Computed values

[r²SCAN] La₂ScIr₃Ge₄ (lanthanum scandium iridium germanide) [P-4m2]: formation energy = -0.87 eV per atom
[r²SCAN] TiN(111)/GaN(10-10) interface with C substituted for N, 0.76×10¹⁴ atoms/cm² (remark: the contact is strongly strained; the reference site may not be converged; an idealized interface; this method failed its lab check on Si and Ge): segregation energy (from the interior of GaN) = -1.05 eV, segregation energy (from the interior of TiN) = 0.58 eV